Computed values

crystal	theory	plasma frequency [eV]	RMS Fermi velocity [×10⁵ m/s]	ρλ [×10⁻¹⁶ Ω m²]	minimum plasma frequency [eV]	maximum plasma energy ħω_p [eV]	ρ0λ along the best axis [×10⁻¹⁶ Ω m²]	measured
rutile-type CrO2	r2SCAN+U	2.07	3.35	39.2	1.81	2.18	35.8	CrO2 (rutile, P42/mnm): plasma energy = 2 eV (film, approximate, decoupled (unscreened) plasma energy, optical reflectivity)